DFT results

crystal; symmetry; system; method; result
monoclinic TlOsOBr4; C2/m, monoclinic; -; r2SCAN+rVV10; "unscreened free-carrier plasma energy ħω_p 2.29 eV; minimum Drude plasma frequency over polarization directions 0.87 eV; lowest volume plasmon energy E_p 2.94 eV; transparency window width above the plasmon energy 0.00 eV; α_s (opaque sample) 67 %; visible light transmission (VLT) through a 10 nm film 76 %"
trigonal BaAg2S2; P-3m1, trigonal; v_Ag, optimal growth conditions for forming the defect; r2SCAN with HSE06 band edges; energy of defect formation with the Fermi level at the gap centre 0.26 eV
rhombohedral FeVO3; R-3, rhombohedral; transition: Curie; r2SCAN+U fit to orders; "Curie–Weiss temperature Θ_CW from exchange parameters fitted to magnetic orderings -580 K; magnon bandwidth from energy mapping 207 meV; spin stiffness D (fit to magnetic orderings) 340 meV Å²"
tetragonal HfTi2Pt4Sb4; I-42m, tetragonal; -; r²SCAN; "electron Fröhlich coupling constant 0.227; stabilisation energy of the electron polaron 5.5 meV; polaron mass for electrons 0.91 mₑ; mean LO phonon frequency ω_LO 24 meV"
MgZr3N; Pmmm; -1.2% uniaxial strain along [100]; PET-OMAD-S (machine-learned potential); cell volume per atom 18 Å^3/atom
tetragonal Ca2Pt4Ge3Si; P-4m2, tetragonal; -; r²SCAN; "interband part of Im ε(ω) at a photon energy of 3 eV 6.9; interband part of Im ε(ω) at a photon energy of 5 eV 6.9"
SrTa4O8; Pmm2; -; r²SCAN; computed band gap E_g 0.0 eV
Ni3P2; Cmcm; no spin; r2SCAN+rVV10; computed band gap E_g 0.0 eV